Calculated properties

tetragonal Li₂Mg₂SbP (#99) by PET-OMat-S (machine-learned potential) (remark: without LO-TO splitting) → highest phonon wavenumber at q = 0 (without LO–TO splitting) 363 1/cm
hexagonal elpasolite Cs2NaAlF6 (R-3m), electrons by HSE06 + spin-orbit coupling → thermoelectric power (TEP) at 300 K with doping of 1e+18 per cubic centimetre -395 μV K⁻¹, thermoelectric power (TEP) at 300 K with doping of 1e+19 per cubic centimetre -205 μV K⁻¹, thermoelectric power (TEP) at 300 K with doping of 1e+20 per cubic centimetre -64 μV K⁻¹
CsCl-type iron rhodium, dilute Zr impurity by r2SCAN (remark: it replaces Fe) → ΔH_soln (at solute saturation) 1.18 eV, volume change of the host lattice 7.9 Å³ per solute atom, impurity magnetic moment -0.1 Bohr magnetons
hexagonal TiFeGe (#189) by r2SCAN → G-modulus 79 GPa, Young's modulus (Y) 200 GPa
orthorhombic BaCaMgSbP (#36), C_{Sb}, in the growth that favours it most by r²SCAN+rVV10 with HSE06 band edges (remark: further charges may be stable) → formation energy E_f of the defect with charge +3 for a Fermi level at the top of the valence band 2.99 eV, formation energy E_f of the defect with charge +2 for a Fermi level at the top of the valence band 2.67 eV, formation energy E_f of the defect with charge +1 for a Fermi level at the top of the valence band 2.86 eV, formation energy E_f of the defect with charge 0 for a Fermi level at the top of the valence band 2.90 eV, formation energy E_f of the defect with charge -1 for a Fermi level at the top of the valence band 3.68 eV
monoclinic Ta₃SBr₇ (#8), at 300 K by r²SCAN+rVV10 → lattice thermal conductivity 4.3 W/(m·K), lattice thermal conductivity without isotope scattering 4.3 W/(m·K), lattice thermal conductivity κL for 100 nm grains 2.5 W/(m·K), lattice thermal diffusivity (D_lat) 2.8 mm²/s, CV/V 1.56 MJ/(m³ K), heat-capacity-weighted relative anharmonic linewidth (% of phonon frequency) 0.80
SnGeSe3 (P-31m) by rev-vdW-DF2 → near-Fermi-level density of states (DOS, window half-width ≈ 0.2 eV) 0.425 states/eV per atom, shear modulus (VRH average) 13.22 GPa, polycrystalline Young's modulus (Hill) 34.68 GPa, elastic modulus C11 68.68 GPa, elastic modulus C12 27.85 GPa, elastic modulus C13 16.82 GPa
R3c BiAlO3(11-20) on I-42d CuAlS2(110) by r²SCAN+rVV10 → shortest interatomic distance across the interface 1.74 Å